Computed values

We ran r2SCAN+U shifted to the HSE06 gap on B2O6Sr2V in #166 and found that its zero-frequency electronic refractive index is 1.80, its optical permittivity ε_opt is 3.22, its refractive index at 589 nm is 1.82, its zero-frequency electronic birefringence Δn(0) is 0.080, its birefringence value (Δn) at λ = 589 nm is 0.084 and its constringence is 46.

When ClO8Si2Sm3 in #62 is calculated with r2SCAN shifted to the HSE06 gap, the zero-frequency electronic refractive index is 1.80, the optical permittivity ε_opt is 3.26, the refractive index at 589 nm is 1.83, the zero-frequency electronic birefringence Δn(0) is 0.010, the birefringence value (Δn) at λ = 589 nm is 0.010 and the constringence is 56.

When CuNdOSe in #129 is calculated with r2SCAN shifted to the HSE06 gap, the zero-frequency electronic refractive index is 2.58, the optical permittivity ε_opt is 6.66, the refractive index at 589 nm is 2.76, the zero-frequency electronic birefringence Δn(0) is 0.109, the birefringence value (Δn) at λ = 589 nm is 0.158 and the optical absorption edge at 1 μm⁻¹ (direct transitions only) is 2.60 eV.

We ran r2SCAN+U shifted to the HSE06 gap on B2FeO6Sn in #2 and found that its zero-frequency electronic refractive index is 1.84, its optical permittivity ε_opt is 3.37, its refractive index at 589 nm is 1.86, its zero-frequency electronic birefringence Δn(0) is 0.090, its birefringence value (Δn) at λ = 589 nm is 0.095 and its constringence is 43.

We ran r2SCAN+rVV10 shifted to the HSE06 gap on C12H10Cu3I3N6 in P-1 and found that its zero-frequency electronic refractive index is 2.00, its optical permittivity ε_opt is 3.99, its refractive index at 589 nm is 2.11, its zero-frequency electronic birefringence Δn(0) is 0.281, its birefringence value (Δn) at λ = 589 nm is 0.334 and its optical absorption edge at 1 μm⁻¹ (direct transitions only) is 2.75 eV.

When potassium sodium tungsten oxide (KNa3WO5) in #12 is calculated with r2SCAN shifted to the HSE06 gap, the zero-frequency electronic refractive index is 1.75, the optical permittivity ε_opt is 3.05, the refractive index at 589 nm is 1.78, the zero-frequency electronic birefringence Δn(0) is 0.113, the birefringence value (Δn) at λ = 589 nm is 0.132 and the constringence is 31.

We ran r2SCAN shifted to the HSE06 gap on zinc scandium oxide (Zn2Sc2O5) in #160 and found that its zero-frequency electronic refractive index is 1.94, its optical permittivity ε_opt is 3.76, its refractive index at 589 nm is 1.98, its zero-frequency electronic birefringence Δn(0) is 0.046, its birefringence value (Δn) at λ = 589 nm is 0.048 and its constringence is 33.

When Cl3K2N3O6Pt in #11 is calculated with r2SCAN shifted to the HSE06 gap, the zero-frequency electronic refractive index is 1.91, the optical permittivity ε_opt is 3.63, the refractive index at 589 nm is 1.99, the zero-frequency electronic birefringence Δn(0) is 0.135, the birefringence value (Δn) at λ = 589 nm is 0.148 and the constringence is 13. Experimentally, Cl3K2N3O6Pt (phase not stated) has a refractive index of 1.761 (single crystal, middle principal value, isomer with one NO2-Cl trans pair).

When LiAgCaCl4 in Imma is calculated with r2SCAN shifted to the HSE06 gap, the zero-frequency electronic refractive index is 1.72, the optical permittivity ε_opt is 2.97, the refractive index at 589 nm is 1.75, the zero-frequency electronic birefringence Δn(0) is 0.039, the birefringence value (Δn) at λ = 589 nm is 0.043 and the constringence is 41.

We ran r2SCAN shifted to the HSE06 gap on lithium strontium gadolinium sulfide (LiSrGdS3) in #12 and found that its zero-frequency electronic refractive index is 2.26, its optical permittivity ε_opt is 5.12, its refractive index at 589 nm is 2.38, its zero-frequency electronic birefringence Δn(0) is 0.055, its birefringence value (Δn) at λ = 589 nm is 0.068 and its optical absorption edge at 1 μm⁻¹ (direct transitions only) is 3.01 eV.

We ran r2SCAN+rVV10 shifted to the HSE06 gap on AgH4NS4W in #82 and found that its zero-frequency electronic refractive index is 2.42, its optical permittivity ε_opt is 5.87, its refractive index at 589 nm is 2.68, its zero-frequency electronic birefringence Δn(0) is 0.087, its birefringence value (Δn) at λ = 589 nm is 0.070 and its optical absorption edge at 1 μm⁻¹ (direct transitions only) is 2.77 eV.

When strontium indium molybdenum oxide (Sr2InMoO6) in #14 is calculated with r2SCAN+U shifted to the HSE06 gap, the zero-frequency electronic refractive index is 2.16, the optical permittivity ε_opt is 4.66, the refractive index at 589 nm is 2.35, the zero-frequency electronic birefringence Δn(0) is 0.052, the birefringence value (Δn) at λ = 589 nm is 0.030 and the optical absorption edge at 1 μm⁻¹ (direct transitions only) is 1.93 eV.

When potassium silver niobium selenide (KAg2NbSe4) in #40 is calculated with r2SCAN+rVV10 shifted to the HSE06 gap, the zero-frequency electronic refractive index is 2.47, the optical permittivity ε_opt is 6.12, the refractive index at 589 nm is 2.79, the zero-frequency electronic birefringence Δn(0) is 0.080, the birefringence value (Δn) at λ = 589 nm is 0.094 and the optical absorption edge at 1 μm⁻¹ (direct transitions only) is 2.33 eV.

We ran r2SCAN shifted to the HSE06 gap on HfTi2Pt4Sb4 in I-42m and found that its zero-frequency electronic refractive index is 3.89, its optical permittivity ε_opt is 15.1, its refractive index at 589 nm is 5.39, its zero-frequency electronic birefringence Δn(0) is 0.065, its birefringence value (Δn) at λ = 589 nm is 0.160 and its optical absorption edge at 1 μm⁻¹ (direct transitions only) is 1.99 eV.

When Hf2MoO12P2 in #60 is calculated with r2SCAN shifted to the HSE06 gap, the zero-frequency electronic refractive index is 1.75, the optical permittivity ε_opt is 3.08, the refractive index at 589 nm is 1.78, the zero-frequency electronic birefringence Δn(0) is 0.016, the birefringence value (Δn) at λ = 589 nm is 0.020 and the constringence is 35.

When C28H20Br2HgN8O2 in #2 is calculated with r2SCAN+rVV10 shifted to the HSE06 gap, the zero-frequency electronic refractive index is 1.96, the optical permittivity ε_opt is 3.84, the refractive index at 589 nm is 2.09, the zero-frequency electronic birefringence Δn(0) is 0.580, the birefringence value (Δn) at λ = 589 nm is 0.773 and the optical absorption edge at 1 μm⁻¹ (direct transitions only) is 2.50 eV.

When C12H12N2O5SZn in #2 is calculated with r2SCAN+rVV10 shifted to the HSE06 gap, the zero-frequency electronic refractive index is 1.83, the optical permittivity ε_opt is 3.35, the refractive index at 589 nm is 1.90, the zero-frequency electronic birefringence Δn(0) is 0.466, the birefringence value (Δn) at λ = 589 nm is 0.552 and the constringence is 16.

When potassium gallium neptunium chloride (K2GaNpCl6) in #146 is calculated with r2SCAN+rVV10 shifted to the HSE06 gap, the zero-frequency electronic refractive index is 1.70, the optical permittivity ε_opt is 2.87, the refractive index at 589 nm is 1.73, the zero-frequency electronic birefringence Δn(0) is 0.003, the birefringence value (Δn) at λ = 589 nm is 0.006 and the constringence is 31.

We ran r2SCAN+rVV10 shifted to the HSE06 gap on SrYCuTeS2 in Cmcm and found that its zero-frequency electronic refractive index is 2.52, its optical permittivity ε_opt is 6.33, its refractive index at 589 nm is 2.73, its zero-frequency electronic birefringence Δn(0) is 0.093, its birefringence value (Δn) at λ = 589 nm is 0.136 and its optical absorption edge at 1 μm⁻¹ (direct transitions only) is 2.66 eV.

When barium copper bromide (Ba2CuBr6) in #14 is calculated with r2SCAN+rVV10 shifted to the HSE06 gap, the zero-frequency electronic refractive index is 1.95, the optical permittivity ε_opt is 3.81, the refractive index at 589 nm is 2.13, the zero-frequency electronic birefringence Δn(0) is 0.120, the birefringence value (Δn) at λ = 589 nm is 0.276 and the optical absorption edge at 1 μm⁻¹ (direct transitions only) is 2.27 eV.

We ran r2SCAN+rVV10 shifted to the HSE06 gap on CsRb2Cl3 in P-3m1 and found that its zero-frequency electronic refractive index is 1.56, its optical permittivity ε_opt is 2.43, its refractive index at 589 nm is 1.57, its zero-frequency electronic birefringence Δn(0) is 0.001, its birefringence value (Δn) at λ = 589 nm is 0.001 and its constringence is 50.

We ran r2SCAN shifted to the HSE06 gap on BaCa3N12O6Si10 in #1 and found that its zero-frequency electronic refractive index is 1.87, its optical permittivity ε_opt is 3.49, its refractive index at 589 nm is 1.89, its zero-frequency electronic birefringence Δn(0) is 0.028, its birefringence value (Δn) at λ = 589 nm is 0.029 and its constringence is 51.

When lanthanum magnesium indium selenide (LaMgInSe3) in #63 is calculated with r2SCAN+rVV10 shifted to the HSE06 gap, the zero-frequency electronic refractive index is 2.63, the optical permittivity ε_opt is 6.92, the refractive index at 589 nm is 2.92, the zero-frequency electronic birefringence Δn(0) is 0.135, the birefringence value (Δn) at λ = 589 nm is 0.187 and the optical absorption edge at 1 μm⁻¹ (direct transitions only) is 2.62 eV.

When BiCu4FePbS6 in #26 is calculated with r2SCAN shifted to the HSE06 gap, the zero-frequency electronic refractive index is 3.32, the optical permittivity ε_opt is 11.0, the refractive index at 589 nm is 3.94, the zero-frequency electronic birefringence Δn(0) is 0.128, the birefringence value (Δn) at λ = 589 nm is 0.258 and the optical absorption edge at 1 μm⁻¹ (direct transitions only) is 1.54 eV.